According to GGA-PBEsol, calcium iridium oxide (CaIrO$_4$) [P2$_1$/c] (remark: other calculations of this phase find no net moment) has a magnetic moment of 0.73 μB/formula unit.
At the N12 level, niobium tungsten rhenium selenide (Nb$_2$WReSe$_8$) [Pmm2] shows a magnetic moment of 0.00 μB/formula unit.
According to r²SCAN, manganese aluminum boride (Mn$_3$AlB) [Pm$\bar{3}$m] has a magnetic moment of 9.34 μB/formula unit.
At the r²SCAN+rVV10 level, NaAl5Ge [Cmcm] shows a magnetic moment of 0.00 μB/formula unit.
According to v2-sregTM, intermetallic HoNiBi [F$\bar{4}$3m] (remark: other calculations of this phase find no net moment) has a magnetic moment of 3.78 μB/formula unit.
According to r²SCAN, lithium platinum germanide (Li$_2$PtGe$_2$) [Immm] has a magnetic moment of 0.00 μB/formula unit.
According to GGA-PBEsol, intermetallic TiAl$_3$Co$_2$Cu$_4$ [Amm2] (remark: another spin order may be lower) has a magnetic moment of 0.79 μB/formula unit.
At the r²SCAN+rVV10 level, lanthanum copper telluride (LaCuTe$_2$) [P3m1] shows a magnetic moment of 0.00 μB/formula unit.
At the r²SCAN+rVV10 level, Li$_3$Mg$_2$SbO$_6$ [C2/m] shows a magnetic moment of 0.00 μB/formula unit.
At the r²SCAN level, aluminum niobium oxide (AlNbO$_4$) [I4$_1$md] shows a magnetic moment of 0.00 μB/formula unit.
At the r²SCAN level, calcium cobalt oxide (CaCo$_2$O$_6$) [P$\bar{3}$1m] shows a magnetic moment of 4.00 μB/formula unit.
According to r²SCAN, CeSiBO5 [P31] (remark: the magnetic order is undecided) has a magnetic moment of 1.00 μB/formula unit.
At the GGA-PBEsol level, L10 FeNi$_2$Ga [I4/mmm] shows a magnetic moment of 3.22 μB/formula unit.
According to r²SCAN+rVV10, double perovskite Cs2AgInF6 [Fm-3m] has a magnetic moment of 0.00 μB/formula unit.
According to r²SCAN, Cu$_2$SiTeS$_2$ [Imm2] has a magnetic moment of 0.00 μB/formula unit.
At the r²SCAN+rVV10 level, CaGe$_2$P$_2$ [R$\bar{3}$m] shows a magnetic moment of 0.00 μB/formula unit.
According to r²SCAN+D4, ZrTeSe [P3m1] has a magnetic moment of 0.00 μB/formula unit.
According to r²SCAN, Cs$_{24}$Pr$_8$ScSb$_{15}$O$_{48}$ [P3m1] (remark: 4f moments left out) has a magnetic moment of 0.00 μB/formula unit.
At the r²SCAN level, Sr13Y6F43 [R3] shows a magnetic moment of 1.00 μB/formula unit.
At the revPBE+D3 level, θ-Fe$_4$Al$_{13}$ [C2/m] shows a magnetic moment of 0.00 μB/formula unit.
According to GGA-PBE, hafnium zirconium niobium telluride (HfZrNb$_2$Te$_2$) [P4mm] has a magnetic moment of 0.00 μB/formula unit.
According to r²SCAN, barium gadolinium oxide (Ba$_2$Gd$_2$O$_5$) [P4mm] has a magnetic moment of 0.00 μB/formula unit.
According to r²SCAN, Zr2BS [P63/mmc] has a magnetic moment of 0.00 μB/formula unit.
At the r²SCAN level, Fe2(OH)3Cl [R-3] shows a magnetic moment of 0.00 μB/formula unit.
At the r²SCAN level, intermetallic MnPd$_3$Cu$_4$ [Immm] shows a magnetic moment of 0.00 μB/formula unit.
At the r²SCAN+rVV10 level, cesium sodium manganese chloride (Cs$_2$NaMnCl$_6$) [I4/mmm] shows a magnetic moment of 4.0 μB/formula unit.
At the r²SCAN level, radium germanide (RaGe$_3$) [P6$_3$/mmc] shows a magnetic moment of 0.00 μB/formula unit.
According to r²SCAN+rVV10, cadmium chloride (CdCl$_2$) [R$\bar{3}$m] has a magnetic moment of 0.00 μB/formula unit.
At the r²SCAN level, intermetallic Ta$_9$W$_6$TlIn$_2$ [Pmmn] shows a magnetic moment of 0.00 μB/formula unit.
According to r²SCAN+D4, nevskite (BiSe) [P-3m1] has a magnetic moment of 0.00 μB/formula unit.
According to GGA-PBEsol, PrSF [P4/nmm] (remark: other calculations of this phase find no net moment) has a magnetic moment of 2.00 μB/formula unit.
At the LDA level, MnCoFe2Pd6Ni6 [I4mm] (remark: another spin order may be lower) shows a magnetic moment of 17.03 μB/formula unit.